Compound & Symmetry & System & Method & Remark & Result \\
\hline
L12 NiPt$_{3}$ & - & - & HSE06 & doubtful & density of states within about 0.2 eV of the Fermi level 0.744 states/eV per atom; spin polarisation near the Fermi level -43.37 % \\
Au$_{4}$LaBa & - & slab cut parallel to the (11$\bar{2}$0) plane, about 7 Å thick (on the ordered crystal's own axes), with Ag for the outermost Au & r2SCAN & doubtful & density of states within about 0.2 eV of the Fermi level 0.557 states/eV per atom \\
Mn$_{2}$NbHf(110) surface & P4/mmm, no. 123 & 8.7 Å film & LDA & - & density of states within about 0.2 eV of the Fermi level 1.109 states/eV per atom; spin polarisation near the Fermi level -25.87 %; largest spin moment on one atom 1.414 μB \\
A15 PtV$_{3}$ & Pm$\bar{3}$n, no. 223 & at 6 GPa & TM & - & density of states within about 0.2 eV of the Fermi level 1.383 states/eV per atom \\
ScErO$_{2}$ & R$\bar{3}$m, no. 166 & - & WC & - & density of states within about 0.2 eV of the Fermi level 3.185 states/eV per atom; mean Fermi velocity 0.401 10⁵ m/s; spin polarisation near the Fermi level -94.32 %; largest spin moment on one atom 2.645 μB \\
LaNiO3 & R-3c & -1.2% uniaxial strain along [1-100] & optB88-vdW & doubtful: the differences between the cells may be largely numerical noise or rounding & density of states within about 0.2 eV of the Fermi level 0.320 states/eV per atom \\
Al$_{3}$NiPtRu(110) surface & P4mm, no. 99 & 4.3 Å film & r2SCAN & - & density of states within about 0.2 eV of the Fermi level 0.661 states/eV per atom \\
Mo2FeB2 & P4/mbm & +0.8% biaxial strain in the (110) plane & mBEEF & - & density of states within about 0.2 eV of the Fermi level 0.455 states/eV per atom; spin polarisation near the Fermi level 6.70 %; largest spin moment on one atom 2.088 μB \\